LiCaPaF8 (I-4); r²SCAN shifted to the HSE06 gap with spin–orbit coupling; static refractive index n(0) 1.53; electronic contribution to the dielectric constant 2.35; refractive index at a wavelength of 589 nm 1.54; birefringence in the long-wavelength limit 0.033; Δn(589 nm) 0.035; Abbe's number 58
stannite-type Cu2HgSiTe4, positive charge carriers (holes); HSE06 with spin–orbit coupling; highest power factor normalised by the relaxation time at 300 K 5.2 ×10¹⁰ W/(m K² s); highest power factor normalised by the relaxation time at 600 K 19 ×10¹⁰ W/(m K² s); highest power factor normalised by the relaxation time at 900 K 38 ×10¹⁰ W/(m K² s)
Na4SrSi3O9 (R32); HSE; theoretical VBM–CBM gap 6.05 eV
KTl2TiBr6 (P-1); r²SCAN+U+rVV10; electron density-of-states effective mass 3.1 m_0; effective density of states in the conduction band at 300 K 1.4e+20 cm^-3; separation between the lowest conduction band and the next one of the same spin 0.03 eV; ΔE from CBM to opposite-spin CBM 0.65 eV; mh 3.0 m_0; hole density-of-states effective mass 2.2 m_0
CuCrF5 (C2/m); r²SCAN+U; splitting between the top valence band and the next same-spin band 0.03 eV
ZrV2O6 (Cm); derived from displacements and Berry phases for the dielectric response (r²SCAN+U); mean infrared-active phonon frequency 174 1/cm
Pr2Zr2O7 (Fd-3m); r²SCANh; formation energy from the elements -3.77 eV per atom
Ag3Cu3P2S8 (P1); r²SCAN; C45 -0.9 GPa; C46 -1.4 GPa; C56 0.0 GPa
SrMgAl3 (I-4m2); r²SCAN (remark: metallic, and in good metals electrons carry most of the heat); carrier thermal conductivity at 300 K according to the Wiedemann–Franz law 50 W m-1 K-1; bulk/shear modulus ratio 1.24; longitudinal wave speed cL 6.27 km/s; shear-wave speed cs 3.91 km/s; average speed of sound 4.30 km/s; Debye temperature (ΘD) 447 K; minimum phonon thermal conductivity 0.95 W m-1 K-1
rutile NiF2(100) slab (P4_2/mnm), F-terminated, with Ni beneath; r²SCAN+U; local moment on the nickel atoms nearest the surface 1.72 μB
La3BiO3 (C2/m); r²SCAN; average on-site harmonic force constant for lanthanum 150 N/m; average on-site harmonic force constant for bismuth 75 N/m; average on-site harmonic force constant for oxygen 101 N/m
RuAsP (P2/m); r²SCAN; electron effective mass 0.72 m_0
Ba5Rh2O9 (P321); HSE; theoretical VBM–CBM gap 1.14 eV
Ag3CuIn4Te8 (P-4); r²SCAN+rVV10; root mean square atomic displacement (Te, ∥ c, 298 K) 0.134 Å; 298 K rms displacement ⟨u_⊥c²⟩^(1/2) of tellurium atoms 0.130 Å
LaMg2Pd4Al (R-3m); r²SCAN; product of resistivity and electron mean free path along the least favourable axis 18.0 ×10⁻¹⁶ Ω m²
BeZnGe2As4 (I-4); r²SCAN; a 5.530 Å; cell parameter along the c axis 11.05 Å
ZnS2 (Pa-3), (511) surface; r²SCAN; surface energy γ 0.43 J/m^2
La3Co4Sn4 (I-43m); r²SCAN; largest on-site spin moment (sphere-integrated) 1.46 μB; energy of the lowest competing magnetic order relative to the lowest altermagnetic order -15 meV per magnetic atom
Sr2InGaSe5 (Cmc2_1); r²SCAN+rVV10 shifted to the HSE06 gap; static refractive index n(0) 2.57; electronic contribution to the dielectric constant 6.61; refractive index at a wavelength of 589 nm 2.87; birefringence in the long-wavelength limit 0.103; Δn(589 nm) 0.215; direct absorption edge (α = 1 μm⁻¹) 2.22 eV
Sc4RhAl3 (P4/mmm); r²SCAN; Rh-site Vzz -4.18 ×10²¹ V/m²; electric field gradient asymmetry η at the rhodium nucleus 0.00
Ti10O19 (P-1); r²SCAN; formation energy from the elements -3.30 eV per atom [experiment: Ti10O19 (phase not stated): formation enthalpy -8967.7 kJ/mol (298 K)]
YPdSb (Pnma); r²SCAN+rVV10; cell volume per atom 21.8 Å³ per atom
Mg2AuGe (P4/mmm); r²SCAN; mean Bader atomic volume of magnesium 6.0 Å^3; mean Bader atomic volume of gold 31.6 Å^3; mean Bader atomic volume of germanium 28.0 Å^3
Ba2In2O5 (Ima2), -1% isotropic strain within the (001) plane; r²SCAN; d_max from O to its first coordination shell 2.292 Å; (001) out-of-plane strain 0.852 %
Fr2Ag2ZrTe4 (C222); r²SCAN with spin–orbit coupling; valence-band spin splitting 17 meV; linear-in-k valence-band spin-splitting parameter 0.22 eV Å; magnitude of the conduction-band spin splitting 3 meV; k-linear conduction-band spin-splitting coefficient 0.16 eV Å
Na2NpN3 (C2/m); r²SCAN; cohesive energy per atom 4.24 eV per atom; theoretical density 6.43 g/cm3; ΔEf with SOC -0.807 eV per atom
V4Re (R-3m); r²SCAN; interband ε2 at 3 eV 23; interband ε2 at 5 eV 13
C16H12Br2N4O2 (P-1); r²SCAN+rVV10; average QTAIM charge of C 0.25 e; average QTAIM charge of H 0.18 e; average QTAIM charge of O -1.23 e; average QTAIM charge of N -0.89 e; average QTAIM charge of Br -0.07 e
Ag3InGa3 (P63/mmc); r²SCAN; Ag 4d partial density of states at the Fermi level per eV per Ag atom 0.050; In 5s partial density of states at the Fermi level per eV per In atom 0.12; In 5p partial density of states at the Fermi level per eV per In atom 0.64; Ga 4s partial density of states at the Fermi level per eV per Ga atom 0.097; Ga 4p partial density of states at the Fermi level per eV per Ga atom 0.39
antimonselite (Sb2Se3); rVV10; formation energy from the elements -0.24 eV per atom [experiment: formation enthalpy -127.7 kJ/mol (298 K)]
CdPb4S4Se (R3m), +2.25% uniaxial strain along [11-20], other dimensions held; GGA-PBEsol; electron effective mass 0.15 m_0
TiN (100) [Fm-3m]/PrOCl (001) [P4/nmm] stack; r²SCAN+rVV10 (remark: this method failed a lab check: work of separation); work of separation 0.496 J/m^2